According to a learned potential, harmonic, on a structure that the potential relaxed and DFT didn't, RbMn3CrO8 in P-3m1 (element: Rb) has a MLIP ratio of the top to the bottom of the first phonon gap (1 if gapless) of 1, a MLIP zero-point energy E_ZPE of 75.3 meV atom⁻¹, a vibrational entropy at 298 K by a learned potential of 221 J/(mol K) and a Rb phonon band center (MLIP) of 65 cm^-1. According to a learned potential, harmonic, on a structure that the potential relaxed and DFT didn't, magnesium iridium germanide (MgIrGe) in Pnma (element: Ge) has a MLIP ratio of the top to the bottom of the first phonon gap (1 if gapless) of 1, a MLIP zero-point energy E_ZPE of 33.5 meV atom⁻¹, a vibrational entropy at 298 K by a learned potential of 97.2 J/(mol K), a Ge phonon band center (MLIP) of 202 cm^-1 and a √⟨u²⟩ per Cartesian direction for Ge at T = 298 K (machine-learned force field) of 0.080 angstrom. At the a learned potential, harmonic, on a structure that the potential relaxed and DFT didn't level, LiBeSb in P63mc shows a MLIP ratio of the top to the bottom of the first phonon gap (1 if gapless) of 1.46, a MLIP zero-point energy E_ZPE of 51.0 meV atom⁻¹ and a vibrational entropy at 298 K by a learned potential of 72.6 J/(mol K). At the a learned potential, harmonic, on a structure that the potential relaxed and DFT didn't level, Ni₆Ge₂Si in P-62m shows a MLIP ratio of the top to the bottom of the first phonon gap (1 if gapless) of 1.03, a MLIP zero-point energy E_ZPE of 39.1 meV atom⁻¹ and a vibrational entropy at 298 K by a learned potential of 257.4 J/(mol K). At the PET-OMAD, harmonic (on a structure that the potential relaxed and DFT didn't) level, copper beryllium indium telluride (CuBe₂InTe₄) in I-4 shows a MLIP ratio of the top to the bottom of the first phonon gap (1 if gapless) of 1.07, a MLIP zero-point energy E_ZPE of 35.9 meV atom⁻¹, a vibrational entropy at 298 K by a learned potential of 283.2 J/(mol K) and a harmonic heat capacity at 298 K by a learned potential of 180.0 J/(mol K). At the a learned potential, harmonic, on a structure that the potential relaxed and DFT didn't level, palladium copper hydride (PdCuH) in P2₁3 (element: H) shows a MLIP ratio of the top to the bottom of the first phonon gap (1 if gapless) of 2.11, a MLIP zero-point energy E_ZPE of 58.2 meV atom⁻¹, a vibrational entropy at 298 K by a learned potential of 82.8 J/(mol K) and a H phonon band center (MLIP) of 660 cm^-1. According to PET-MAD, harmonic (on a structure that the potential relaxed and DFT didn't), Ca2BN2(N3) in R-3m has a MLIP ratio of the top to the bottom of the first phonon gap (1 if gapless) of 1.37, a MLIP zero-point energy E_ZPE of 94.5 meV atom⁻¹, a vibrational entropy at 298 K by a learned potential of 159.2 J/(mol K) and a harmonic heat capacity at 298 K by a learned potential of 138.4 J/(mol K). In the lab, LiBH4 (Pnma) shows a standard entropy of 75.9 J/(mol K) (298 K). According to a learned potential, harmonic, on a structure that the potential relaxed and DFT didn't, lithium borohydride (LiBH4) in P2₁3 has a MLIP ratio of the top to the bottom of the first phonon gap (1 if gapless) of 1.04, a MLIP zero-point energy E_ZPE of 187.9 meV atom⁻¹ and a vibrational entropy at 298 K by a learned potential of 76.2 J/(mol K). At the PET-OMAD, harmonic (on a structure that the potential relaxed and DFT didn't) level, titanium molybdenum antimonide (Ti₄MoSb) in P4/mmm shows a MLIP ratio of the top to the bottom of the first phonon gap (1 if gapless) of 1, a MLIP zero-point energy E_ZPE of 32.0 meV atom⁻¹, a vibrational entropy at 298 K by a learned potential of 196.2 J/(mol K) and a harmonic heat capacity at 298 K by a learned potential of 140.4 J/(mol K). According to a learned potential, harmonic, on a structure that the potential relaxed and DFT didn't, K2TlCl3 in P4/mmm has a MLIP ratio of the top to the bottom of the first phonon gap (1 if gapless) of 1, a MLIP zero-point energy E_ZPE of 19.5 meV atom⁻¹ and a vibrational entropy at 298 K by a learned potential of 271.8 J/(mol K). According to PET-MAD, harmonic (on a structure that the potential relaxed and DFT didn't), Cs₃CrO₄F in I4/mcm has a MLIP ratio of the top to the bottom of the first phonon gap (1 if gapless) of 1.08, a MLIP zero-point energy E_ZPE of 48.0 meV atom⁻¹, a vibrational entropy at 298 K by a learned potential of 320.4 J/(mol K) and a harmonic heat capacity at 298 K by a learned potential of 188.1 J/(mol K). According to PET-OMat, harmonic, on a structure that the potential relaxed and DFT didn't, zinc cobalt iron oxide (ZnCoFe₄O₈) in F-43m (element: Fe) has a MLIP ratio of the top to the bottom of the first phonon gap (1 if gapless) of 1, a MLIP zero-point energy E_ZPE of 63.3 meV atom⁻¹, a vibrational entropy at 298 K by a learned potential of 260 J/(mol K), a Fe phonon band center (MLIP) of 246 cm^-1, a mean force constant of Fe from a machine-learned potential of 241 N/m and a √⟨u²⟩ per Cartesian direction for Fe at T = 0 K (machine-learned force field) of 0.0392 angstrom.